BF2 (P42/mnm, no. 136) | LDA (remark: doubtful: it includes the strain energy of another functional's geometry) | relative energy E_rel (reference: P21/c structure): 1136 meV atom⁻¹